Computed values

When amorphous silicon phosphorus aluminum oxide (Si0.59P0.25Al0.16O2.045) is calculated with r2SCAN with HSE06's shift (remark: a learned potential made the glass), the calculated Tauc gap is 7.449 eV and the refractive index at 633 nm is 1.475.
We ran r2SCAN with HSE06's shift on a-Ti-Nb-O (cation ratio Ti:Nb = 86:14) (remark: a learned potential made the glass) and found that its calculated Tauc gap is 3.988 eV and its refractive index at 633 nm is 2.424.